Within DFT (r2SCAN), Al8AsP7 (P2/m, monoclinic) is found to have a volume of the unit cell of 1340 Å³, a number of formula units Z of 4 and a volume per atom of 20.94 Å³.
Within r2SCAN+U, CoO (P63/mmc) is found to have a volume of the unit cell of 38.96 Å³ and a number of atoms in the cell of 4.
ZrI2 (zirconium iodide) (C2/m, monoclinic) was studied in r2SCAN+D3, where its volume of the unit cell (Z = 6) equals 570.2 Å³.
Sc2In2Ga3N7 (scandium indium gallium nitride) (Cm, monoclinic) was studied in DFT (r2SCAN), where its volume of the unit cell equals 309.1 Å³, its number of formula units Z equals 2 and its volume per atom equals 11.04 Å³.
yavapaiite-type BaSnP2O8 was studied in DFT (PBE), where its volume of the unit cell (Z = 2) equals 353.9 Å³.
BaSc2ZrO6 (barium scandium zirconium oxide) (C2/m, monoclinic) was studied in DFT (r2SCAN), where its volume of the unit cell equals 331.6 Å³ and its number of formula units Z equals 2.
Within DFT (PBEsol), TaNbMo3 (I4mm) is found to have a volume of the unit cell of 161.1 Å³, a number of atoms in the cell of 10 and a volume per atom of 16.11 Å³.
AlAsO4·H2O (P-1, triclinic) was studied in DFT (r2SCAN), where its volume of the unit cell equals 165.1 Å³ and its number of atoms in the cell equals 18.
Fe4IrCoSi2 (iron iridium cobalt silicide) (P-4m2, tetragonal) was studied in DFT (PBEsol), where its volume of the unit cell (Z = 1) equals 90.02 Å³.
Within PBEsol+U, TmIn3 (Pm-3m) is found to have a volume of the unit cell of 96.37 Å³, a number of formula units Z of 1 and a volume per atom of 24.09 Å³.
LuHfNO2 (Imma) was studied in DFT (r2SCAN), where its volume of the unit cell (Z = 4) equals 253.1 Å³ and its volume per atom equals 12.66 Å³.
Within DFT (r2SCAN), Ba4PtP (barium platinum phosphide) (P2/m, monoclinic) is found to have a volume of the unit cell (6 atoms) of 292.5 Å³.
Within DFT (PBEsol), La3Zn2Ga (P4/mmm) is found to have a volume of the unit cell (Z = 1) of 151.4 Å³.
ScHTeS (Cmc21) was studied in HSE06+D3, where its volume of the unit cell equals 376.2 Å³ and its number of atoms in the cell equals 16.
hexagonal LaBr3 (P63/m, hexagonal) was studied in r2SCAN+D4, where its volume of the unit cell equals 250.6 Å³ and its number of formula units Z equals 2.
Within DFT (r2SCAN), SrCdCr2O8 (strontium cadmium chromium oxide) (I-4m2, tetragonal) is found to have a volume of the unit cell of 340.7 Å³ and a number of formula units Z of 2.